Rb (elemental rubidium) in No. 229 by DFT-r2SCAN → electronic DOS at the Fermi energy 0.84 per eV per atom